crystal, symmetry, theory, result
tetragonal VGe2 (vanadium digermanide), #139, MS2, volume of the unit cell 85.09 Å³; number of atoms in the cell 6
orthorhombic V2O5 (divanadium pentoxide), #58, DFT (r2SCAN), unit cell volume 364.0 Å³; number of formula units Z 4
chalcopyrite lithium gallium ditelluride, -, DFT-PBE, unit-cell volume 491.6 Å³; number of atoms in the cell 16; volume per atom 30.72 Å³
tetragonal Hf3Te2, #139, rVV10, volume of the unit cell 256.8 Å³; number of atoms in the cell 10